Computed values

We ran r2SCAN on Ca3Co8B6 (space group Fmmm) (remark: metallic, and in good metals electrons carry most of the heat) and found that its bulk-to-shear modulus ratio is 1.62, its longitudinal sound velocity vL is 7.47 km s⁻¹, its transverse sound velocity is 4.35 km s⁻¹, its Debye sound velocity vD is 4.82 km s⁻¹, its TD is 647 K and its minimum lattice thermal conductivity is 1.8 W/(m·K).